| Crystal | Space group | Method | Result |
|---|---|---|---|
| Sc2In3 | #43 | DFT-r2SCAN | reflectance (450 nm) 51 %; reflectance (550 nm) 51 %; reflectance (633 nm) 53 %; reflectance (650 nm) 54 % |
| LaZnAl2 | #62 | DFT-r2SCAN | interband ε2 (0.5 eV) 50; interband ε2 (0.75 eV) 29; interband ε2 (1 eV) 21; interband ε2 (1.25 eV) 22; interband ε2 (1.5 eV) 22; interband ε2 (2 eV) 23 |